Simulation summary

formula & space group & theory & remark & result \\
\hline
Nb2TaMo6 & C2/m & DFT-PBEsol & - & unit cell volume (Z = 2) 287.6 Å³ \\
InPt2Zr & P63/mmc & DFT-r2SCAN & - & unit cell volume 149.8 Å³; number of formula units Z 2 \\
SrZr3N4 & R-3m & DFT-r2SCAN & - & unit cell volume (hexagonal axes) 317.3 Å³; number of atoms in the cell 24 \\
MoNbTa & I4mm & DFT-r2SCAN & - & unit cell volume (Z = 2) 102.6 Å³ \\
Cs2O8PbSSe & R3m & TM & - & unit cell volume (hexagonal axes) 659.0 Å³; number of formula units Z 3; volume per atom 16.90 Å³ \\
Mg7Zn & P-6m2 & SevenNet-0 (machine-learned potential) & - & unit cell volume 173.7 Å³; number of formula units Z 1 \\
Ag2O4SnSr & Pbcm & DFT-r2SCAN & - & unit cell volume 528.0 Å³; number of formula units Z 4 \\
AlN (aluminium nitride) & - & PET-OMat-S+D3(BJ) (machine-learned potential) & - & unit cell volume 41.61 Å³; number of atoms in the cell 4 \\
Pt3Se4 & P2/m & DFT-r2SCAN & - & unit cell volume 153.8 Å³; number of atoms in the cell 7 \\
PtB (platinum monoboride) & P-1 & DFT-r2SCAN & - & unit cell volume 47.00 Å³; number of formula units Z 2; volume per atom 11.75 Å³ \\
Pt2Al3 & P-3m1 & vdW-DF3-opt2 & - & unit cell volume 80.30 Å³; number of formula units Z 1 \\
ReSTe & F-43m & PET-MAD-S 1.6 (machine-learned potential) & - & unit cell volume (Z = 16) 1023 Å³ \\
I5TlZn2 & C2 & DFT-HSE06 & - & unit cell volume (Z = 2) 715.8 Å³; volume per atom 44.74 Å³ \\
GdLuO3 & P3m1 & DFT-PBEsol & - & unit cell volume (Z = 1) 65.15 Å³ \\
TiNbSi2As2 & P4mm & DFT-HSE06 & - & unit cell volume (Z = 1) 93.98 Å³ \\
Fr2RbSb & P63/mmc & DFT-PBEsol & - & unit cell volume (Z = 2) 419.8 Å³ \\
Fr2ZrAs2 & Pn-3m & r2SCAN+rVV10 & - & unit cell volume (Z = 8) 1464 Å³; volume per atom 36.60 Å³ \\
KLiO2Zn & C2/m & DFT-PBEsol & - & unit cell volume 254.1 Å³; number of formula units Z 4; volume per atom 12.71 Å³ \\
Fe7Sn & I4/mmm & PET-OMat-S (machine-learned potential) & - & unit cell volume 202.2 Å³; number of formula units Z 2 \\
Ti5In3 & Cmmm & r2SCAN+SOC & - & unit cell volume 297.0 Å³; number of formula units Z 2 \\
PbS3Sn2 & P-3m1 & DFT-PBEsol & - & unit cell volume (6 atoms) 146.1 Å³ \\
1T-platinum(IV) sulfide & P-3m1 & rev-vdW-DF2 & - & unit cell volume 54.75 Å³; number of atoms in the cell 3 \\
MnMo2Si & Fm-3m & MACE-MPA-0 (machine-learned potential) & not the ground state & unit cell volume (16 atoms) 214.4 Å³ \\
zinc-blende Si0.5Ge0.5 & F-43m & RPBE & - & unit cell volume (8 atoms) 180.6 Å³ \\